Compound  Space group  Case  Method  Remark  Result
YOF(0001) with a Bi2O3(11-1) overlayer  -  -  r2SCAN+rVV10  -  interfacial work of separation 0.45 J m-2; shortest film–substrate distance 2.56 Å; dipole-induced potential shift at the interface -0.47 eV
P42/mnm TaO2(110) on P21/c Pb2O3(10-2)  -  -  r2SCAN+rVV10  this method failed a lab check: work of separation  interfacial work of separation 1.89 J m-2
CaAu4Zn9  I4/mcm, #140  -  r2SCAN  -  bulk resistivity times mean free path along the axis where the product is largest 16.6 ×10⁻¹⁶ Ω m²
K4Sr3Bi(CO3)4SF3  Pmm2, #25  (010) slab  r2SCAN+rVV10  -  surface energy γ 0.25 J m-2
Na2CeBr6  P-31c, #163  -  r2SCAN+rVV10  -  calculated direct band gap 1.50 eV
P6/mmm YGa2(0001) on I-42d CuBS2(103)  -  -  r2SCAN+rVV10  -  shortest film–substrate distance 2.42 Å; dipole-induced potential shift at the interface -1.25 eV
ordered ReS0.5Se0.5Te  P3m1, #156  -  r2SCAN+D3(BJ)  doubtful  electron spin polarization in an energy window around EF 48.31 %
Y(BH4)3  Fm-3c  Ge on B's site  HSE06  further charges may be stable  transition level ε(+/−) measured from the VBM 4.76 eV; transition level ε(+/−) measured down from the CBM 1.13 eV
BaRh2Si2  I4/mmm, #139  -  r2SCAN  -  hyperbolic bandwidth 0.00 eV; ⟨ε2^inter⟩ (800–2500 nm) 22
PdPtTe4  P2/m, #10  -  r2SCAN+rVV10  -  number of electrons in occupied 4d states per Pd atom 9.1; Pd 4d-band center vs. EF (occupied states) -3.85 eV; number of electrons in occupied 5d states per Pt atom 8.8; Pt 5d-band center vs. EF (occupied states) -4.22 eV; number of electrons in occupied 5s states per Te atom 1.9; Te 5s-band center vs. EF (occupied states) -11.85 eV
LuTaN2O  Ima2, #46  -  HSE06  -  calculated band-gap energy 2.02 eV
K12SiTe3F10  Cmmm, #65  -  DD-RSH-CAM  -  calculated DD-RSH-CAM band gap 4.92 eV